Computed values

trigonal lithium thallium technetium bromide LiTlTcBr6 (space group No. 163) | r2SCAN+rVV10 | magnetic moment: 0.00 μB/atom
monoclinic potassium plutonium chloride KPuCl6 (space group No. 12) | r2SCAN+rVV10 | magnetic moment: 0.00 μB/atom
monoclinic plutonium tantalum oxide PuTa2O7 (space group No. 12) | r2SCAN+U | magnetic moment: 0.40 μB/atom
Ni2P (space group Fm-3m) | r²SCAN | magnetic moment: 0.00 μB/atom
orthorhombic intermetallic LaTl2Bi2 (space group No. 63) | r2SCAN+rVV10 | magnetic moment: 0.00 μB/atom
monoclinic calcium gadolinium thorium arsenide CaGd2ThAs4 (space group No. 10) | r2SCAN+rVV10 (remark: the magnetic order is undecided) | magnetic moment: 1.75 μB/atom
rhombohedral intermetallic Ti4Ni3Rh (space group No. 166) | r²SCAN | magnetic moment: 0.20 μB/atom
NbVF6 (space group I4/mmm), -0.5% uniaxial strain along [110] | r²SCAN | magnetic moment: 0.00 μB/atom